DFT results

Cr₃FeCo₄ (space group I4/mmm), +3% biaxial strain in the (001) plane; PBEsol+DMFT; electronic heat capacity coefficient: 49.824 mJ/(mol K²)
Mo₆PtAg (space group Pm3̄); PBEsol+DMFT; electronic heat capacity coefficient: 16.400 mJ/(mol K²)
V₂MoCrN₄ (space group P6̄m2); PBEsol+DMFT; electronic heat capacity coefficient: 12.440 mJ/(mol K²)
Co₃Si (space group P6₃/mmc), +1% uniaxial strain along [0001]; PBEsol+DMFT; electronic heat capacity coefficient: 19.492 mJ/(mol K²)
Hf₂VS₂Se₄ (space group P3̄m1), -0.8% uniaxial strain along [0001]; PBEsol+DMFT; electronic heat capacity coefficient: 30.213 mJ/(mol K²)
Heusler TiCo₂Al (space group Fm3̄m); PBEsol+DMFT; electronic heat capacity coefficient: 17.468 mJ/(mol K²)
VIrCoAl (space group F4̄3m), (110)-oriented surface, 8.3 Å film; PBEsol+DMFT; electronic heat capacity coefficient: 13.212 mJ/(mol K²)
WMo₂Ga (space group P4₂/mmc); PBEsol+DMFT; electronic heat capacity coefficient: 4.504 mJ/(mol K²)
Hf₂VIn (space group P4/mmm); PBEsol+DMFT; electronic heat capacity coefficient: 17.036 mJ/(mol K²)
tetragonal perovskite SrRuO₃ (space group I4/mcm), +1% biaxial strain in the (110) plane; PBEsol+DMFT; electronic heat capacity coefficient: 39.635 mJ/(mol K²) [experiment: unstrained SrRuO3 (Pnma): Sommerfeld coefficient = 33 mJ/(mol K²)]
Ti₂Co₂Pd₂GaAl (space group P4̄m2); PBEsol+DMFT; electronic heat capacity coefficient: 34.792 mJ/(mol K²)
TiWN (space group I4₁md), (110)-oriented surface, 4.5 Å film; PBEsol+DMFT; electronic heat capacity coefficient: 8.232 mJ/(mol K²)
V3CrAl2C2 (space group P3m1); PBEsol+DMFT; electronic heat capacity coefficient: 14.720 mJ/(mol K²)
Ba₂CoAgN (space group P4/mmm); PBEsol+DMFT; electronic heat capacity coefficient: 27.575 mJ/(mol K²)
ScCu₃O₆ (space group Cmmm); PBEsol+DMFT; electronic heat capacity coefficient: 26.82 mJ/(mol K²)
MgLaNiAl (space group Cmc2₁), (110)-oriented surface, 4.0 Å film; PBEsol+DMFT; electronic heat capacity coefficient: 12.244 mJ/(mol K²)
HfPdSb (space group P6̄2m); PBEsol+DMFT; electronic heat capacity coefficient: 6.765 mJ/(mol K²)
Nb2Si2BiSb (space group P4mm); PBEsol+DMFT; electronic heat capacity coefficient: 3.666 mJ/(mol K²)
V₄N₃ (space group I4/mmm), on the lattice of Nb4N3; PBEsol+DMFT; electronic heat capacity coefficient: 39.130 mJ/(mol K²)
CoNi2Ga (space group P4/mmm), -2% uniaxial strain along [001]; PBEsol+DMFT; electronic heat capacity coefficient: 72.60 mJ/(mol K²)
Ti4CoNi8Al3 (space group P4/mmm), at 8 GPa; PBEsol+DMFT; electronic heat capacity coefficient: 84.45 mJ/(mol K²)
TaNbAsP (space group Imm2); PBEsol+DMFT; electronic heat capacity coefficient: 0.940 mJ/(mol K²)
MoAlSb (space group I4mm), (100)-oriented surface, 5.2 Å film; PBEsol+DMFT; electronic heat capacity coefficient: 8.982 mJ/(mol K²)
CaRhSi (space group P4/nmm); PBEsol+DMFT; electronic heat capacity coefficient: 3.318 mJ/(mol K²)